r²SCAN run on GeSe (germanium selenide) [R3m] finished: elastic shear modulus = 21 GPa, Young modulus = 52 GPa
HSE06 run on Zn2SeS [P-4m2], vacancy on the selenium sublattice (V_Se) (remark: further charges may be stable) finished: (0/2+) charge transition level above the VBM = 1.43 eV, (0/2+) charge transition level below the CBM = 1.33 eV, (2−/0) charge transition level above the VBM = 2.48 eV, (2−/0) charge transition level below the CBM = 0.28 eV
r²SCAN run on Y3Ge [Pnma], non-spin-polarized finished: heat of formation = -0.55 eV atom⁻¹
r2SCAN+SOC run on Bi2GeO5 [Cmc2_1], free carriers (electrons) finished: thermopower S with 1e+18 carriers/cm³ at 300 K = -443 μV K⁻¹, thermopower S with 1e+19 carriers/cm³ at 300 K = -250 μV K⁻¹, thermopower S with 1e+20 carriers/cm³ at 300 K = -95 μV K⁻¹, thermopower S with 1e+21 carriers/cm³ at 300 K = -15 μV K⁻¹
r2SCAN+SOC run on ScNiP [Pnma] (remark: The undoped crystal's own electrons and holes change the coefficient by 10 μV/K or more up to 10²⁰ per cm³ at 300 K, up to 10²⁰ at 600 K and up to 10²¹ at 900 K, and the second set's often at heavier doping and lower temperature too. Those values, of which some even have their sign reversed, hang on the overlap, and on giving electrons and holes the same relaxation time. r2SCAN can close a real gap. HSE06 gives these bands no gap) finished: undoped thermopower S at 300 K with relaxation time inversely proportional to the DOS = 27 μV K⁻¹, undoped thermopower S at 600 K with relaxation time inversely proportional to the DOS = 18 μV K⁻¹, undoped thermopower S at 900 K with relaxation time inversely proportional to the DOS = 8 μV K⁻¹
r2SCAN shifted to the HSE06 gap run on Cs2IrF6 (cesium hexafluoroiridate(IV)) [P-3m1] finished: RI (long-wavelength limit) = 1.60, electronic contribution to the dielectric constant = 2.57, index of refraction at 589 nm = 1.64, zero-frequency electronic birefringence Δn(0) = 0.028, birefringence Δn at 589 nm = 0.062, direct absorption onset at α = 1 μm⁻¹ = 2.23 eV
r²SCAN run on CoPtSi2 [P2_1] finished: V/N = 12.5 Å3/atom
r²SCAN run on Ta4Nb5Rh2 [C2/m] finished: interband part of Im ε(ω) at a photon energy of 3 eV = 16, interband part of Im ε(ω) at a photon energy of 5 eV = 15